Simulation summary

YRhAg₂ (space group I4/mmm, #139) | r2SCAN | Y 4d electron count per atom (filled states): 2.2 | barycentre of the filled part of the Y 4d band referenced to the Fermi energy: -2.43 eV | Rh 4d electron count per atom (filled states): 8.6 | barycentre of the filled part of the Rh 4d band referenced to the Fermi energy: -1.74 eV | Ag 4d electron count per atom (filled states): 9.8 | barycentre of the filled part of the Ag 4d band referenced to the Fermi energy: -4.87 eV